First-principles data

r²SCAN+rVV10 predicts that InGa₃P₂Sb₂ [Cmm2] ([100] axis strained uniaxially by +3%) has a calculated E_g of 0.23 eV.
HSE06 predicts that scheelite-type yttrium arsenate has a calculated E_g of 6.14 eV.